Simulation summary

Task: estimate the PET-MAD-S 1.6 (machine-learned potential) result for Pb3SSe2 (space group Immm).
Answer: unit cell volume 343.6 Å³ and number of formula units Z 2

Q: What does r2SCAN+rVV10 give for spiroffite-type Co2O8Te3?
A: The unit-cell volume is 735.8 Å³ and the number of formula units Z is 4.

Task: estimate the r2SCAN meta-GGA result for Al2Co3Tl (space group P4/mmm).
Answer: unit cell volume (Z = 1) 76.85 Å³

Q: What does r2SCAN meta-GGA give for CuNOTi (space group R3m)?
A: The unit cell volume (hexagonal axes) is 136.3 Å³ and the number of formula units Z is 3.

Q: What does r2SCAN-L give for Ba2LaO6Sb (space group P4/mmm)?
A: The volume of the conventional unit cell (Z = 1) is 168.6 Å³.

Task: estimate the DFT-LDA result for AuF6P (space group Fm-3m).
Answer: unit cell volume (Z = 4) 514.5 Å³

Task: estimate the r2SCAN+SOC result for IrPb (space group P6_3/mmc).
Answer: cell volume (4 atoms) 84.17 Å³

Task: estimate the optB88-vdW result for Cl4CuIn (space group C2/m).
Answer: volume of the conventional unit cell 283.3 Å³, number of atoms in the cell 12 and volume per atom 23.61 Å³

Task: estimate the DFT (PBEsol) result for La2Pb4Pt3Rh (space group P-4m2).
Answer: cell volume 235.7 Å³ and number of atoms in the cell 10

Q: What does PET-OMat-S (machine-learned potential) give for MnReTa4VW (space group Pmm2)?
A: The unit cell volume is 383.9 Å³, the number of atoms in the cell is 24 and the volume per atom is 16.00 Å³.

Task: estimate the Tersoff (force field) result for GeSi3 (space group P-4m2).
Answer: conventional cell volume 82.56 Å³ and number of formula units Z 1

Task: estimate the DFT (PBE) result for O6SnSrZr2 (space group Pmm2).
Answer: unit cell volume 148.1 Å³ and number of atoms in the cell 10

Task: estimate the optB88-vdW result for YbPdCu4 (space group F-43m).
Answer: unit cell volume (24 atoms) 344.9 Å³

Q: What does DFT (PBE) give for lithium (space group Fm-3m)?
A: The cell volume V is 81.33 Å³, the number of atoms in the cell is 4 and the volume per atom is 20.33 Å³.

Task: estimate the r2SCAN meta-GGA result for AlCaGa2N3O (space group R3m).
Answer: unit cell volume (hexagonal axes) 283.2 Å³ and number of formula units Z 3

Task: estimate the r2SCAN+rVV10 result for K3O4Sb (space group P2/c).
Answer: unit cell volume (16 atoms) 254.4 Å³